{"formula": "rhombohedral Ti2CN", "sg": "No. 166", "case": "hafnium dissolved at low concentration", "xc": "r2SCAN", "heat of solution of Hf [eV]": -1.79, "heat of solution of Hf at saturation [eV]": 0.43, "change of volume by one atom of Hf [Å³]": 5.2}